Calculated properties

Formula; Space group; Functional; Average unscreened plasma frequency [eV]
LiSb₂Th; #57; r2SCAN, from the Fermi surface; 3.12